Computed values

r2SCAN meta-GGA predicts that alpha-NaSbS2 has a one-dimensional rms displacement of Na atoms at 0 K of 0.076 Å, a one-dimensional rms displacement of Sb atoms at 0 K of 0.044 Å and a one-dimensional rms displacement of S atoms at 0 K of 0.059 Å.
r2SCAN meta-GGA gives IrRh6Fe (P4/mmm) a net magnetic moment μ of 0.00 Bohr magnetons per atom.
r2SCAN's bands fitted to HSE06's (with spin-orbit coupling) gives Sc3LaTe6 (C2/m) (temperature: 900, bands: hse06, carriers: electrons, doping: 19) a bandgap of the input band structure (HSE06 with SOC) of 0.71 eV.
r2SCAN meta-GGA predicts that Ni8Bi8SI (P4) has an ε1 at 633 nm of 8.6 and an imaginary relative permittivity (2nk) at 633 nm of 17.
HSE06 hybrid DFT gives W5Al2 (R-3m) a formation enthalpy of 0.11 eV atom⁻¹.
r2SCAN meta-GGA gives Ga2TiZr3 (Cmmm) a Ga 4p orbital occupancy per atom of 2.4 and a DOS-weighted average of E − EF over occupied Ga 4p states of -2.23 eV.
r2SCAN meta-GGA gives the (001) surface of CaPdP2O7 (Imma) (ending in half a plane of Pd over 2 O, from the bulk band edges) a CBM depth below vacuum of 5.42 eV.
r2SCAN+rVV10 gives Nb(110) on HfO2(001) (tetragonal zirconia structure) (remark: this method failed a lab check: a work of adhesion's change between two substrates) an interfacial work of separation of 2.37 J/m², a Wad (capped at 2γ_metal) of 2.37 J/m² and a Young–Dupré contact angle of 92.5 °.
r2SCAN+rVV10 predicts that CoGa2Se3 (P63/mmc) has a theoretical density of 5.64 g/cm3, an energy above the convex hull of competing phases of 166 meV/atom, a cohesive energy per atom of 3.61 eV atom⁻¹ and an electronic density of states at the Fermi level N(EF) of 0.16 per eV per atom.
r2SCAN+DMFT at 600 K with a fixed double counting gives CrAcGe3 (P63/mmc) (double counting: fixed, bands: r2scan, kelvin: 600) a DMFT magnetic-ion character of the band-edge states (lesser of the two edge values, 0 if there is no gap or a broad band defines it) of 0.00 %.
HSE06 hybrid DFT predicts that a (111)-oriented surface of C12H24MgO2 (P-1) (terminated by H (out of H6C3), with H, H2C (out of H8C5), H6C4 (out of H8C5), H, H5C3 (out of H6C3) and HO beneath, from the bulk band edges) has a surface ionisation energy of 4.27 eV.
r2SCAN+rVV10 gives the Cu(111)/single-layer SnSe2 junction an unrelaxed separation energy per unit area of 1.812 J/m², an interface distance d of 2.06 Å, a work function Φ of the contact of 4.960 eV and a VL shift on addition of the two-dimensional layer of 0.051 eV.